DFT results

Within DFT (PBEsol), Cs2Rb2KF5 (P42/m) is found to have a density of 4.09 g/cm³.
Within rSCAN, LaI2 (Fm-3m) is found to have a density of states within about 0.2 eV of the Fermi level of 1.952 states/eV per atom and a mean Fermi velocity of 1.318 10⁵ m/s.
Within DFT (PBE), Gd4Mg3Au9 (Pm-3m) is found to have a density of 12.05 g/cm³, an energy above competing phases of 33 meV/atom, a cohesive energy of 3.65 eV/atom and a states at Fermi level of 0.61 per eV per atom.
Within HSE06 hybrid DFT, BaInSn (P63mc) is found to have a calculated band gap of 0.00 eV.